We ran LDA on half-Heusler TiPtSn and found that its volume of the conventional unit cell (12 atoms) is 227.0 Å³.
We ran PBEsol on Cd2CuHgTe4 (Pmm2) and found that its unit cell volume is 250.2 Å³ and its number of formula units Z is 1.